Calculated properties

Ca3Ru2O7 (bilayer calcium ruthenate) in P2/c, (0 1 0) surface, terminated by 2 O over O | DFT-r2SCAN | change in distance of the outermost O atoms from the slab midplane on relaxation -0.07 Å
TbFe2Si2 in I4/mmm, (1 0 3) surface, terminated by Fe over Si | DFT-r2SCAN | change in distance of the outermost Fe atoms from the slab midplane on relaxation -0.38 Å
Y2Co3Al9 in Cmcm, (100) surface, ending in CoAl2 over Y | DFT-r2SCAN | change in distance of the outermost Al atoms from the slab midplane on relaxation 0.01 Å | change in distance of the outermost Co atoms from the slab midplane on relaxation -0.15 Å
zinc silicate-III in Pnma, (1 0 0) surface, terminated by Zn2O2 over O | DFT-r2SCAN | change in distance of the outermost Zn atoms from the slab midplane on relaxation -0.34 Å | change in distance of the outermost O atoms from the slab midplane on relaxation -0.13 Å
La2Ni3 in Cmce, (110) surface, ending in half a plane of Ni over LaNi | DFT-r2SCAN | change in distance of the outermost Ni atoms from the slab midplane on relaxation -0.56 Å
Y2Rh2In in Immm, (011) surface, ending in half a plane of In over Rh | DFT-r2SCAN | change in distance of the outermost In atoms from the slab midplane on relaxation 0.02 Å
α-gallium(III) oxide, (0001) surface, terminated by Ga over 3 O | DFT-r2SCAN | change in distance of the outermost Ga atoms from the slab midplane on relaxation -0.70 Å
BaCaZn2Ge2 in P-3m1, (0001) surface, terminated by half a plane of Ba over Ge | DFT-r2SCAN | change in distance of the outermost Ba atoms from the slab midplane on relaxation -0.36 Å
HgSnS in P21/m, (1 0 -1) surface, terminated by Sn over S | r²SCAN+rVV10 | change in distance of the outermost Sn atoms from the slab midplane on relaxation 0.09 Å
GeS2 (germanium disulfide) in I-42d, (1 1 0) surface, terminated by half a plane of Ge over S | DFT-r2SCAN | change in distance of the outermost Ge atoms from the slab midplane on relaxation -1.25 Å
Sc3RhC4 in C2/m, (0 1 0) surface, terminated by Sc over 2 C | DFT-r2SCAN | change in distance of the outermost Sc atoms from the slab midplane on relaxation -0.11 Å
cubic ruthenium diselenide, (1 1 1) surface, terminated by 3 Se over Se | DFT-r2SCAN | change in distance of the outermost Se atoms from the slab midplane on relaxation -0.09 Å